Crystal & Symmetry & Method & Conventional cell volume [Å³] & Number of atoms in the cell \\
\hline
Au$_3$Ag$_3$Al$_2$ & P$\bar{6}$2m & DFT (r2SCAN) & 135.1 & 8 \\
ordered Ta$_{0.25}$Nb$_{0.75}$O$_2$ & Cmmm & SevenNet-0 (machine-learned potential) & 293.3 & 24 \\